DFT results

At the DFT (r2SCAN) level, RbLaBe2F8 in R-3 shows a d_NN(Be–F) of 1.47 angstrom, a d_NN(La–F) of 2.36 angstrom and a d_NN(Rb–F) of 2.99 angstrom.
According to DFT (r2SCAN), Sr4AgIn12 in Im-3m has a d_NN(Ag–In) of 2.88 angstrom, a NN In–In separation of 3.17 angstrom and a d_NN(Sr–In) of 3.46 angstrom.
According to DFT (r2SCAN), Rb2GaF5 in P4/mmm has a d_NN(Ga–F) of 1.87 angstrom and a d_NN(Rb–F) of 2.95 angstrom.
At the r²SCAN+U level, RbNb3VCl11 in Pnma shows a d_NN(Nb–Cl) of 2.44 angstrom, a d_NN(V–Cl) of 2.47 angstrom and a d_NN(Rb–Cl) of 3.45 angstrom.
According to r²SCAN+rVV10, C32H28F6N8O4Zn in P-1 has a d_NN(C–H) of 1.08 angstrom, a d_NN(C–O) of 1.24 angstrom, a d_NN(C–N) of 1.32 angstrom, a d_NN(C–F) of 1.35 angstrom, a NN C–C separation of 1.37 angstrom and a d_NN(Zn–O) of 2.12 angstrom.
At the r²SCAN+rVV10 level, C19H15NOS2 in P2_1 shows a d_NN(H–N) of 1.02 angstrom, a d_NN(C–H) of 1.08 angstrom, a d_NN(C–O) of 1.23 angstrom, a NN C–C separation of 1.37 angstrom and a d_NN(C–S) of 1.71 angstrom.
According to DFT (r2SCAN), NpIr2Si2 in P4/nmm has a d_NN(Ir–Si) of 2.38 angstrom and a d_NN(Np–Ir) of 3.14 angstrom.
According to DFT (r2SCAN), K3Ag4F12 in Im-3 has a d_NN(Ag–F) of 2.13 angstrom and a d_NN(K–F) of 2.89 angstrom.
At the DFT (r2SCAN) level, CeCuAsH in P-3m1 shows a d_NN(Cu–H) of 1.64 angstrom, a d_NN(Ce–H) of 2.43 angstrom, a d_NN(Cu–As) of 2.43 angstrom and a d_NN(Ce–As) of 3.04 angstrom.
According to DFT (r2SCAN), Mg3InGa3 in C2/m has a NN Ga–Ga separation of 2.65 angstrom, a d_NN(In–Ga) of 2.69 angstrom and a d_NN(Mg–Ga) of 2.71 angstrom.
At the r²SCAN+rVV10 level, NbMo2Te2Se4 in P3m1 shows a d_NN(Mo–Se) of 2.55 angstrom and a d_NN(Nb–Te) of 2.78 angstrom.
According to DFT (r2SCAN), SrMg5Pt2 in Immm has a d_NN(Mg–Pt) of 2.59 angstrom and a d_NN(Sr–Pt) of 3.36 angstrom.
At the DFT (r2SCAN) level, LiTlTiF6 in P312 shows a d_NN(Ti–F) of 1.88 angstrom, a d_NN(Li–F) of 2.02 angstrom and a d_NN(Tl–F) of 2.79 angstrom.
At the r²SCAN+rVV10 level, C13H11Cl3O2S4Zn in P-1 shows a d_NN(H–C) of 1.08 angstrom, a d_NN(C–O) of 1.29 angstrom, a NN C–C separation of 1.37 angstrom, a d_NN(C–S) of 1.68 angstrom, a d_NN(C–Cl) of 1.77 angstrom and a d_NN(Zn–O) of 1.96 angstrom.
At the DFT (r2SCAN) level, ZrTi2Co2 in Cmc2_1 shows a d_NN(Ti–Co) of 2.32 angstrom and a d_NN(Zr–Co) of 2.67 angstrom.
According to r²SCAN+rVV10, C8H10Cl2MnN4O2 in C2/c has a d_NN(O–H) of 0.97 angstrom, a d_NN(C–H) of 1.08 angstrom, a d_NN(C–N) of 1.33 angstrom, a d_NN(Mn–N) of 2.26 angstrom and a d_NN(H–Cl) of 2.27 angstrom.
At the DFT (r2SCAN) level, Np2O5 in C2/c shows a d_NN(Np–O) of 1.87 angstrom.
According to r²SCAN+U, CsYPuBr6 in P-31c has a d_NN(Y–Br) of 2.81 angstrom, a d_NN(Pu–Br) of 3.02 angstrom and a d_NN(Cs–Br) of 3.65 angstrom.
At the DFT (r2SCAN) level, Co6BP in C2 shows a d_NN(Co–B) of 2.08 angstrom and a d_NN(Co–P) of 2.19 angstrom.
According to DFT (r2SCAN), Y2IrAl4Ge2 in I4/mmm has a d_NN(Ir–Al) of 2.49 angstrom, a d_NN(Al–Ge) of 2.81 angstrom and a d_NN(Y–Ge) of 2.97 angstrom.
According to r²SCAN+rVV10, Cs4La3YS8 in R-3m has a d_NN(Y–S) of 2.80 angstrom, a d_NN(La–S) of 2.89 angstrom and a d_NN(Cs–S) of 3.49 angstrom.
According to DFT (r2SCAN), Sc4CoRu2Ga in R-3m has a d_NN(Sc–Co) of 2.69 angstrom, a d_NN(Sc–Ru) of 2.74 angstrom and a d_NN(Sc–Ga) of 2.82 angstrom.
At the DFT (r2SCAN) level, FrSi(P2O7)F in P21 shows a d_NN(P–O) of 1.48 angstrom, a d_NN(Si–F) of 1.67 angstrom and a d_NN(Fr–F) of 3.11 angstrom.
At the DFT (r2SCAN) level, Zr4NbC5 in I4/mmm shows a d_NN(Nb–C) of 2.24 angstrom and a d_NN(Zr–C) of 2.29 angstrom.
According to DFT (r2SCAN), PdPt12Sn3 in P4/mmm has a d_NN(Pt–Sn) of 2.78 angstrom, a d_NN(Pd–Pt) of 2.80 angstrom and a NN Pt–Pt separation of 2.80 angstrom.
According to DFT (r2SCAN), MgZrTi2 in P4mm has a NN Ti–Ti separation of 2.84 angstrom, a NN Mg–Mg separation of 2.95 angstrom and a NN Zr–Zr separation of 2.95 angstrom.
At the DFT (r2SCAN) level, NbV5Sb2 in P-4m2 shows a NN V–V separation of 2.48 angstrom, a d_NN(Nb–V) of 2.50 angstrom and a d_NN(V–Sb) of 2.75 angstrom.
At the DFT (r2SCAN) level, Zr5Fe4Co in P4/mmm shows a d_NN(Zr–Fe) of 2.74 angstrom and a d_NN(Zr–Co) of 2.78 angstrom.
At the DFT (r2SCAN) level, CePdGeH in P4/nmm shows a d_NN(Ce–H) of 2.43 angstrom and a d_NN(Pd–Ge) of 2.54 angstrom.
According to r²SCAN+U, MgMn5O8 in I-4m2 has a d_NN(Mn–O) of 1.93 angstrom and a d_NN(Mg–O) of 1.99 angstrom.
According to DFT (r2SCAN), FeSbSe in Pmn2_1 has a d_NN(Fe–Se) of 2.43 angstrom and a d_NN(Fe–Sb) of 2.51 angstrom.
According to DFT (r2SCAN), YMgRh4Ga2 in P4/mmm has a d_NN(Mg–Rh) of 2.65 angstrom, a d_NN(Rh–Ga) of 2.65 angstrom and a d_NN(Y–Rh) of 2.76 angstrom.